Simulation summary

r2SCAN predicts that Y3Co2Sn4 (C2/m) has an electron occupation of the 5p subshell per tin atom of 3.0 and a barycentre of the filled part of the Sn 5p band referenced to the Fermi energy of -2.83 eV.
r²SCAN+rVV10 predicts that K3TaS4 (Pnma) has an electron occupation of the 3p subshell per potassium atom of 6.0, an occupied K 3p band centre relative to the VBM of -12.83 eV, an electron occupation of the 5d subshell per tantalum atom of 3.7, an electron occupation of the 3p subshell per sulfur atom of 4.8 and an occupied S 3p band centre relative to the VBM of -1.48 eV.
r2SCAN gives Zr2MnIr (P4/mmm) an electron occupation of the 4d subshell per zirconium atom of 3.1, a barycentre of the filled part of the Zr 4d band referenced to the Fermi energy of -2.39 eV, an electron occupation of the 3d subshell per manganese atom of 5.7, a barycentre of the filled part of the Mn 3d band referenced to the Fermi energy of -2.40 eV, an electron occupation of the 5d subshell per iridium atom of 8.0 and a barycentre of the filled part of the Ir 5d band referenced to the Fermi energy of -3.39 eV.
r2SCAN predicts that Ba3Br2F4 (I4/mmm) has an electron occupation of the 5p subshell per barium atom of 6.0, an occupied Ba 5p band centre relative to the VBM of -10.22 eV, an electron occupation of the 4p subshell per bromine atom of 5.8, an occupied Br 4p band centre relative to the VBM of -0.69 eV, an electron occupation of the 2p subshell per fluorine atom of 5.8 and an occupied F 2p band centre relative to the VBM of -2.56 eV.
r2SCAN predicts that Sr2Rh4InBi3 (P-4m2) has an electron occupation of the 4d subshell per rhodium atom of 8.6, a barycentre of the filled part of the Rh 4d band referenced to the Fermi energy of -2.21 eV, an electron occupation of the 5s subshell per indium atom of 1.3, a barycentre of the filled part of the In 5s band referenced to the Fermi energy of -5.86 eV, an electron occupation of the 5p subshell per indium atom of 2.1 and a barycentre of the filled part of the In 5p band referenced to the Fermi energy of -2.80 eV.
r²SCAN+rVV10 predicts that C12H8FeN2 (P21/m) has an electron occupation of the 2p subshell per nitrogen atom of 3.5, an occupied N 2p band centre relative to the VBM of -3.90 eV, an electron occupation of the 1s subshell per hydrogen atom of 0.7, an occupied H 1s band centre relative to the VBM of -6.75 eV, an electron occupation of the 3d subshell per iron atom of 6.7 and an occupied Fe 3d band centre relative to the VBM of -0.61 eV.
r2SCAN gives RhPt6Au (C2/m) an electron occupation of the 4d subshell per rhodium atom of 8.1, a barycentre of the filled part of the Rh 4d band referenced to the Fermi energy of -2.76 eV, an electron occupation of the 5d subshell per platinum atom of 8.9, a barycentre of the filled part of the Pt 5d band referenced to the Fermi energy of -3.31 eV, an electron occupation of the 5d subshell per gold atom of 9.6 and a barycentre of the filled part of the Au 5d band referenced to the Fermi energy of -4.54 eV.
r²SCAN+rVV10 gives AcSeS (P21/c) an electron occupation of the 6d subshell per actinium atom of 1.8, an electron occupation of the 5f subshell per actinium atom of 0.4, an occupied Ac 5f band centre relative to the VBM of -2.76 eV, an electron occupation of the 4p subshell per selenium atom of 4.2, an occupied Se 4p band centre relative to the VBM of -3.17 eV and an electron occupation of the 3p subshell per sulfur atom of 4.6.
r²SCAN+U+rVV10 predicts that RbMnBrCl2 (R-3m) has an electron occupation of the 4p subshell per rubidium atom of 6.0, an occupied Rb 4p band centre relative to the VBM of -9.57 eV, an electron occupation of the 3d subshell per manganese atom of 5.2, an occupied Mn 3d band centre relative to the VBM of -2.82 eV, an electron occupation of the 4p subshell per bromine atom of 5.7 and an occupied Br 4p band centre relative to the VBM of -1.65 eV.
r²SCAN+U gives Bi4Mn6O19 (I23) an electron occupation of the 6s subshell per bismuth atom of 1.8, a barycentre of the filled part of the Bi 6s band referenced to the Fermi energy of -8.66 eV, an electron occupation of the 6p subshell per bismuth atom of 1.2, a barycentre of the filled part of the Bi 6p band referenced to the Fermi energy of -3.79 eV, an electron occupation of the 3d subshell per manganese atom of 4.8 and a barycentre of the filled part of the Mn 3d band referenced to the Fermi energy of -4.05 eV.
r²SCAN+rVV10 gives C10H7O5W (P-1) an electron occupation of the 5d subshell per tungsten atom of 4.8, an occupied W 5d band centre relative to the VBM of -2.40 eV, an electron occupation of the 1s subshell per hydrogen atom of 0.7, an occupied H 1s band centre relative to the VBM of -6.29 eV, an electron occupation of the 2p subshell per carbon atom of 2.5 and an occupied C 2p band centre relative to the VBM of -5.57 eV.
r2SCAN gives Ca2YAgAu2In3 (Amm2) an electron occupation of the 4d subshell per yttrium atom of 2.1, a barycentre of the filled part of the Y 4d band referenced to the Fermi energy of -2.42 eV, an electron occupation of the 4d subshell per silver atom of 9.7, a barycentre of the filled part of the Ag 4d band referenced to the Fermi energy of -5.40 eV, an electron occupation of the 5d subshell per gold atom of 9.7 and a barycentre of the filled part of the Au 5d band referenced to the Fermi energy of -4.93 eV.
r²SCAN+U gives TlHgPuBr6 (P-31c) an electron occupation of the 5f subshell per plutonium atom of 5.2, an occupied Pu 5f band centre relative to the VBM of -0.57 eV, an electron occupation of the 4p subshell per bromine atom of 5.4 and an occupied Br 4p band centre relative to the VBM of -1.91 eV.
r2SCAN predicts that NaSc3(H2PO3)6(HPO3)2 (P-1) has an electron occupation of the 3d subshell per scandium atom of 1.1, an occupied Sc 3d band centre relative to the VBM of -3.16 eV, an electron occupation of the 1s subshell per hydrogen atom of 0.8, an occupied H 1s band centre relative to the VBM of -4.36 eV, an electron occupation of the 3p subshell per phosphorus atom of 1.5 and an occupied P 3p band centre relative to the VBM of -5.12 eV.
r²SCAN+U predicts that CaNiVO(PO4)2 (Pnma) has an electron occupation of the 3d subshell per nickel atom of 8.2, an occupied Ni 3d band centre relative to the VBM of -3.11 eV, an electron occupation of the 3d subshell per vanadium atom of 2.9, an occupied V 3d band centre relative to the VBM of -3.33 eV, an electron occupation of the 3p subshell per phosphorus atom of 1.0 and an occupied P 3p band centre relative to the VBM of -6.12 eV.
r²SCAN+U predicts that AgCr3O9 (C2221) has an electron occupation of the 4d subshell per silver atom of 9.7, a barycentre of the filled part of the Ag 4d band referenced to the Fermi energy of -2.44 eV, an electron occupation of the 3d subshell per chromium atom of 3.9, a barycentre of the filled part of the Cr 3d band referenced to the Fermi energy of -5.24 eV, an electron occupation of the 2p subshell per oxygen atom of 4.6 and a barycentre of the filled part of the O 2p band referenced to the Fermi energy of -4.20 eV.
r²SCAN+rVV10 predicts that EuSn3I8 (R-3m) has an electron occupation of the 5d subshell per europium atom of 1.3, an electron occupation of the 4f subshell per europium atom of 7.0, an occupied Eu 4f band centre relative to the VBM of -0.14 eV, an electron occupation of the 5s subshell per tin atom of 2.0, an occupied Sn 5s band centre relative to the VBM of -7.05 eV and an electron occupation of the 5p subshell per tin atom of 1.7.
r2SCAN predicts that Lu2OsPd (P4/mmm) has an electron occupation of the 5d subshell per lutetium atom of 2.2, a barycentre of the filled part of the Lu 5d band referenced to the Fermi energy of -2.57 eV, an electron occupation of the 4f subshell per lutetium atom of 14, a barycentre of the filled part of the Lu 4f band referenced to the Fermi energy of -4.28 eV, an electron occupation of the 5d subshell per osmium atom of 7.1 and a barycentre of the filled part of the Os 5d band referenced to the Fermi energy of -1.99 eV.
r2SCAN predicts that BaV2O6 (C2/m) has an electron occupation of the 5p subshell per barium atom of 5.9, an occupied Ba 5p band centre relative to the VBM of -9.85 eV, an electron occupation of the 3d subshell per vanadium atom of 2.9, an occupied V 3d band centre relative to the VBM of -2.81 eV, an electron occupation of the 2p subshell per oxygen atom of 4.8 and an occupied O 2p band centre relative to the VBM of -1.81 eV.
r2SCAN predicts that Y2Pd6B (Fm-3m) has an electron occupation of the 4d subshell per yttrium atom of 1.9, a barycentre of the filled part of the Y 4d band referenced to the Fermi energy of -3.68 eV, an electron occupation of the 4d subshell per palladium atom of 9.3, a barycentre of the filled part of the Pd 4d band referenced to the Fermi energy of -3.82 eV, an electron occupation of the 2p subshell per boron atom of 2.5 and a barycentre of the filled part of the B 2p band referenced to the Fermi energy of -4.74 eV.
r²SCAN+rVV10 gives BaEuI2Br2 (P2/c) an electron occupation of the 5p subshell per barium atom of 6.0, an occupied Ba 5p band centre relative to the VBM of -14.67 eV, an electron occupation of the 5d subshell per europium atom of 1.2, an electron occupation of the 4f subshell per europium atom of 7.0, an occupied Eu 4f band centre relative to the VBM of -0.06 eV and an electron occupation of the 5p subshell per iodine atom of 5.6.
r2SCAN predicts that Y2TiAlN (P4/mmm) has an electron occupation of the 2p subshell per nitrogen atom of 4.2 and a barycentre of the filled part of the N 2p band referenced to the Fermi energy of -4.21 eV.
r²SCAN+rVV10 predicts that Cs5SbO (Immm) has an electron occupation of the 5p subshell per cesium atom of 5.9, an occupied Cs 5p band centre relative to the VBM of -9.97 eV, an electron occupation of the 5s subshell per antimony atom of 1.8, an occupied Sb 5s band centre relative to the VBM of -7.21 eV, an electron occupation of the 5p subshell per antimony atom of 4.7 and an occupied Sb 5p band centre relative to the VBM of -0.43 eV.
r2SCAN predicts that NiCrTe3 (R-3) has an electron occupation of the 3d subshell per nickel atom of 8.7, a barycentre of the filled part of the Ni 3d band referenced to the Fermi energy of -2.65 eV, an electron occupation of the 3d subshell per chromium atom of 4.9, a barycentre of the filled part of the Cr 3d band referenced to the Fermi energy of -2.25 eV, an electron occupation of the 5s subshell per tellurium atom of 1.8 and a barycentre of the filled part of the Te 5s band referenced to the Fermi energy of -11.55 eV.